PBEsol+DMFT gives TaRu3 (P63/mmc) a max. long-lived d moment (PM state) of 0.119 μB, an instantaneous d-shell moment (maximum over sites) of 1.537 μB and a quasiparticle mass enhancement of 1.164.
r²SCAN+rVV10 gives the NbIr3 (100)/Ca2Si (001) interface a minimum atom–atom distance between film and substrate of 2.34 Å and a potential step due to the interface dipole of 2.24 eV.
r²SCAN+U gives NaInUCl6 (P-31c) a mean atoms-in-molecules (AIM) basin volume for Na of 9.3 Å^3, a mean atoms-in-molecules (AIM) basin volume for In of 32.8 Å^3, a mean atoms-in-molecules (AIM) basin volume for U of 19.1 Å^3 and a mean atoms-in-molecules (AIM) basin volume for Cl of 36.5 Å^3.
PBEsol+DMFT predicts that Fe5Ga2Ge (I4/mmm) has a max. long-lived d moment (PM state) of 2.293 μB and an instantaneous d-shell moment (maximum over sites) of 2.578 μB.
r2SCAN meta-GGA predicts that the Y2RhB10(041) surface (Pbam) (top layer 3 B, then 2 B) has a γ_surf of 1.78 J m-2.
r²SCAN+rVV10 with HSE06 band edges predicts that BaCl2 (100) with a Ba2ZnN2 (001) overlayer has a valence band lineup (Ba2ZnN2 measured from BaCl2) of 5.49 eV and a conduction band lineup (Ba2ZnN2 measured from BaCl2) of 0.421 eV.
G₀W₀@r²SCAN gives MgGa2TeSe3 (P1) (start: r²SCAN) a smallest direct energy gap from single-shot GW with r²SCAN orbitals and eigenvalues of 3.08 eV and a lowest direct bandgap relative to the fundamental bandgap (one-shot GW from r2SCAN) of 0.00 eV.
r²SCAN+rVV10 predicts that the RbI (100)/Cs2O (10-14) interface, fit 3 has an interface separation energy of 0.241 J m-2, a minimum atom–atom distance between film and substrate of 2.77 Å and a potential step due to the interface dipole of 0.746 eV.
M05-2X gives ordered Mg0.5Zn0.5S (Pmc21) a theoretical Eg of 6.06 eV.
r2SCAN meta-GGA predicts that CuInHfS4 (Imma) has a root-mean-square displacement of hafnium atoms along a at 298 K of 0.088 Å, a root-mean-square displacement of hafnium atoms along b at 298 K of 0.101 Å, a Hf c-axis RMS displacement at 298 K of 0.098 Å, a root-mean-square displacement of sulfur atoms along a at 298 K of 0.087 Å, a root-mean-square displacement of sulfur atoms along b at 298 K of 0.088 Å and a S c-axis RMS displacement at 298 K of 0.091 Å.
r²SCAN+rVV10 with HSE06 band edges gives a Ni_Al center in K3AlP2 (P-1) (lattice site 2i, frac. coords [0.35, 0.22, 0.57]) (remark: further charges may be stable) a spectral width of the emission at room temperature (e⁻ capture, initial q = 0) of 0.36 eV.
r2SCAN meta-GGA predicts that ThHfCo2H6 (R-3m) has an electric field gradient (EFG) Vzz at thorium nuclei of -16.8 ×10²¹ V/m², an asymmetry parameter of the electric field gradient at Th of 0.00, an absolute value of eQV_zz/h at the thorium nucleus of 1262 MHz, a highest nuclear quadrupole resonance frequency of thorium of 379 MHz, an electric field gradient (EFG) Vzz at hafnium nuclei of 12.1 ×10²¹ V/m² and an asymmetry parameter of the electric field gradient at Hf of 0.00.
r²SCAN+rVV10 with HSE06 band edges predicts that hexagonal CdSe (10-10) with a TbVO4 (100) overlayer (remark: 4f levels left out) has a valence band lineup (TbVO4 measured from CdSe) of -3.01 eV and a conduction band lineup (TbVO4 measured from CdSe) of -0.0130 eV.
r2SCAN meta-GGA gives MgRhPdCu (F-43m) an E_f of -0.28 eV/atom.
r²SCAN+U predicts that GdMn2O5 (Pbam) has a hull distance of 0.0 meV per atom and a density of 6.43 g/cm³. As measured, GdMn2O5 (Pbam) has a density of 6.46 g/cm³ (X-ray).
r2SCAN meta-GGA predicts that CaTi4(AsO4)6 (R-3) has an rms vibrational amplitude of calcium along a single axis at T = 298 K of 0.130 Å, an rms vibrational amplitude of titanium along a single axis at T = 298 K of 0.075 Å, an rms vibrational amplitude of arsenic along a single axis at T = 298 K of 0.075 Å and an rms vibrational amplitude of oxygen along a single axis at T = 298 K of 0.112 Å.
HSE12s gives MnNbZn6 (P4/mmm) (remark: doubtful) an atomic volume of 15.4 Å3/atom.
PBEsol+DMFT gives MnRhNiIn (Pmmm) a max. long-lived d moment (PM state) of 3.827 μB and an instantaneous d-shell moment (maximum over sites) of 3.935 μB.
HISS predicts that VGeO4 (I-4) has a modulus of rigidity (Hill average) of 13.98 GPa, a Young's modulus (Voigt–Reuss–Hill average) of 34.14 GPa, an elastic modulus C11 of 46.00 GPa, an elastic modulus C12 of -8.59 GPa, an elastic modulus C13 of 15.49 GPa and an elastic modulus C33 of 63.79 GPa.
r2SCAN meta-GGA predicts that Ba2Au6InGe (C2/m) has an average net Bader charge per Ba atom of 1.42 e, an average net Bader charge per Au atom of -0.62 e, an average net Bader charge per In atom of 0.56 e and an average net Bader charge per Ge atom of 0.35 e.
DFT (PBEsol) gives CoGe2 (Cmce) a lowest zone-center optical phonon frequency (negative if imaginary) of 113.3 1/cm.
r2SCAN meta-GGA gives Ga3Al2P2Sb3 (R3m) (+1% biaxial strain parallel to (0001)) a strain energy Es of 2.332 meV per atom and a mean in-plane stress (negative in compression) of 1.449 GPa.
r²SCAN+rVV10 predicts that YI4 (C2/m) has a mean atoms-in-molecules (AIM) basin volume for Y of 15.8 Å^3 and a mean atoms-in-molecules (AIM) basin volume for I of 50.6 Å^3.
HSE06+D3 gives orthorhombic GeS (remark: D3 may have made this false; of the electrons alone, at long wavelengths) an index of refraction (n) of 3.16 and a Δn of 0.126. As measured, GeS (Pnma) has a refractive index of 3.267 (at 589 nm).
r2SCAN meta-GGA gives ordered Ti2Ge0.5Si0.5 (P4/mcc) a bare plasma frequency ωpl of 3.06 eV, a square root of the mean-square Fermi velocity of 3.53 ×10⁵ m/s, a ρ0λ product of 20.0 ×10⁻¹⁶ Ω m², a lowest Drude plasma frequency of 2.50 eV, a maximum plasma frequency of 3.95 eV and a ρ0λ along the best axis of 12.5 ×10⁻¹⁶ Ω m².
DFT (PBEsol) predicts that ZrNiAuSi2 (I-4m2) has an atomic volume of 15.1 Å3/atom.
r²SCAN + SOC gives positive charge carriers (holes) in SrZnOSe (P63mc) a 600 K Seebeck coefficient when doped to 1e+18 carriers per cubic centimeter of 585 μV K⁻¹, a 600 K Seebeck coefficient when doped to 1e+19 carriers per cubic centimeter of 390 μV K⁻¹, a 600 K Seebeck coefficient when doped to 1e+20 carriers per cubic centimeter of 215 μV K⁻¹ and a 600 K Seebeck coefficient when doped to 1e+21 carriers per cubic centimeter of 93 μV K⁻¹.
r2SCAN meta-GGA predicts that the Vac_Ga–Hf_In pair in InGaZnO4 (P2/m) (ordered alloy) (remark: Hf_In–v_Ga(+2) can rearrange into a lower defect; the host may rearrange around Hf_In–v_Ga(+2); the host may rearrange around Hf_In–v_Ga(+1); Hf_In–v_Ga can rearrange into a lower defect) has a (+/2+) charge transition level above the VBM of -0.03 eV.
DFT (PBEsol) gives CrB-type VB an E_f of -0.91 eV/atom. Experiment gives it a formation enthalpy of -138.49 kJ/mol (298 K).
PBEsol+DMFT predicts that Ni2Sn2Al (P-3m1) has a max. long-lived d moment (PM state) of 0.047 μB, an instantaneous d-shell moment (maximum over sites) of 0.931 μB and a quasiparticle mass enhancement of 1.120.
HSE06 hybrid DFT predicts that CaY2Po4 (P2/m) has a theoretical Eg of 0.95 eV.
PET-OMat-S (machine-learned potential) gives Cs4Pb4I3Cl9 (Pm) (+2% biaxial strain parallel to (100)) an atomic volume of 39.9 Å3/atom.